Computed values

Ir2Ti [Pnma]
functional: HSE06
unit cell volume: 172.4 Å³
number of atoms in the cell: 12

rhombohedral Al4C3 [R-3m]
functional: WC
cell volume (hexagonal axes): 244.4 Å³
number of formula units Z: 3
volume per atom: 11.64 Å³

lead fluoride [Fm-3m]
functional: GGA-PBE
unit-cell volume: 215.2 Å³
number of atoms in the cell: 12
volume per atom: 17.93 Å³

platinum
functional: revPBE
unit-cell volume (4 atoms): 63.32 Å³
volume per atom: 15.83 Å³